Measurements on Ta3B2 (P4/mbm) find a density of 15.01 g/cm³ (D5a, tetragonal). We ran r²SCAN on Ta3B2 (P4/mbm, No. 127) and found that its shear modulus is 199 GPa, its Young's modulus is 479 GPa, its Poisson ratio is 0.21, its density is 14.9 g/cm³, its hydrostatic bulk modulus is 272 GPa and its universal anisotropy index is 0.07.
We ran r²SCAN on Sr3Cu4Zn2 (C2/m) and found that its shear modulus is 16.4 GPa, its Young's modulus is 43.7 GPa, its Poisson ratio is 0.33, its density is 5.39 g/cm³, its hydrostatic bulk modulus is 41.5 GPa and its universal anisotropy index is 1.8.
When LaBiIn2Se4 (P2/m) is calculated with r2SCAN+rVV10, the shear modulus is 19.4 GPa, the Young's modulus is 49.9 GPa, the Poisson ratio is 0.29, the density is 6.20 g/cm³, the hydrostatic bulk modulus is 38.9 GPa and the universal anisotropy index is 1.9.
We ran r²SCAN on Ag6GeO8S (I41/amd, No. 141) and found that its shear modulus is 21.3 GPa, its Young's modulus is 58.6 GPa, its Poisson ratio is 0.38, its density is 6.55 g/cm³, its hydrostatic bulk modulus is 79.9 GPa and its universal anisotropy index is 0.33.
We ran r²SCAN on HfYF7 (P21, No. 4) and found that its shear modulus is 32.7 GPa, its Young's modulus is 81.7 GPa, its Poisson ratio is 0.25, its density is 4.81 g/cm³, its hydrostatic bulk modulus is 52.0 GPa and its universal anisotropy index is 3.1.
We ran r2SCAN+rVV10 on PdBa8O2 (C2/m, No. 12) and found that its shear modulus is 5.3 GPa, its Young's modulus is 13.5 GPa, its Poisson ratio is 0.28, its density is 3.78 g/cm³, its hydrostatic bulk modulus is 10.2 GPa and its universal anisotropy index is 1.7.
In experiments on Li3N (P6/mmm), the density is 1.2954 g/cm³ (hexagonal). When Li3N (P6/mmm, No. 191) is calculated with r²SCAN, the shear modulus is 36.6 GPa, the Young's modulus is 90.2 GPa, the Poisson ratio is 0.23, the density is 1.33 g/cm³, the hydrostatic bulk modulus is 56.3 GPa and the universal anisotropy index is 1.9.
When GaFe (P4/mmm, No. 123) is calculated with r²SCAN, the shear modulus is 75 GPa and the Young's modulus is 191 GPa.
When FeSc6Sb2 (P-62m, No. 189) is calculated with PBEsol, the shear modulus is 49 GPa and the Young's modulus is 124 GPa.
When GaCoMn (P-3m1, No. 164) is calculated with r²SCAN, the shear modulus is 65 GPa and the Young's modulus is 168 GPa.
We ran r2SCAN+rVV10 on La5AsS5 (C2/m) and found that its shear modulus is 34.3 GPa, its Young's modulus is 88.0 GPa, its Poisson ratio is 0.28, its density is 4.95 g/cm³, its hydrostatic bulk modulus is 66.7 GPa and its universal anisotropy index is 1.6.
We ran r²SCAN on ScBe2SbO6 (R-3, No. 148) and found that its shear modulus is 109 GPa and its Young's modulus is 277 GPa.